First-principles data

G0W0@r2SCAN predicts that Ba2BiScO6 (space group Fm-3m) (against: water) has a theoretical E_g^QP (G₀W₀) of 3.90 eV.